Simulation summary

## Hf4NbN5 (I4/m)
r2SCAN, harmonic results
lowest zone-center optical phonon frequency from r2SCAN (imaginary modes shown as negative): 79 cm^-1
r2SCAN maximum zone-center phonon frequency without the nonanalytic correction: 568 cm^-1
r2SCAN frequency of the softest cell-doubling mode (imaginary shown as negative): 68 cm^-1
r²SCAN minimum phonon frequency (negative if imaginary, otherwise set to 0): -32 cm^-1
highest r2SCAN phonon frequency: 577 cm^-1

## CaCrMg14O16 (Pmmm)
harmonic phonons (r2SCAN, with PBEsol+U's Born charges) results
lowest zone-center optical phonon frequency from r2SCAN (imaginary modes shown as negative): 174 cm^-1
r2SCAN maximum zone-center phonon frequency without the nonanalytic correction: 671 cm^-1
r2SCAN frequency of the softest cell-doubling mode (imaginary shown as negative): -147 cm^-1
r²SCAN minimum phonon frequency (negative if imaginary, otherwise set to 0): -147 cm^-1
highest r2SCAN phonon frequency: 726 cm^-1

## AlCuNb2Zn2 (C2/m)
r2SCAN, harmonic results
lowest zone-center optical phonon frequency from r2SCAN (imaginary modes shown as negative): 107 cm^-1
r2SCAN maximum zone-center phonon frequency without the nonanalytic correction: 420 cm^-1
r2SCAN frequency of the softest cell-doubling mode (imaginary shown as negative): 111 cm^-1
r²SCAN minimum phonon frequency (negative if imaginary, otherwise set to 0): 0 cm^-1
highest r2SCAN phonon frequency: 420 cm^-1
first moment of the normalized r2SCAN phonon density of states: 198 cm^-1

## CsLaTe2 (C2/m)
r2SCAN+rVV10, harmonic results
lowest zone-center optical phonon frequency from r2SCAN (imaginary modes shown as negative): 21 cm^-1
r2SCAN maximum zone-center phonon frequency without the nonanalytic correction: 148 cm^-1
r2SCAN frequency of the softest cell-doubling mode (imaginary shown as negative): 12 cm^-1
r²SCAN minimum phonon frequency (negative if imaginary, otherwise set to 0): 0 cm^-1
highest r2SCAN phonon frequency: 163 cm^-1
first moment of the normalized r2SCAN phonon density of states: 81 cm^-1

## La2Rh (Pnnm)
r2SCAN, harmonic results
lowest zone-center optical phonon frequency from r2SCAN (imaginary modes shown as negative): 22 cm^-1
r2SCAN maximum zone-center phonon frequency without the nonanalytic correction: 154 cm^-1
r2SCAN frequency of the softest cell-doubling mode (imaginary shown as negative): 26 cm^-1
r²SCAN minimum phonon frequency (negative if imaginary, otherwise set to 0): 0 cm^-1
highest r2SCAN phonon frequency: 154 cm^-1
first moment of the normalized r2SCAN phonon density of states: 80 cm^-1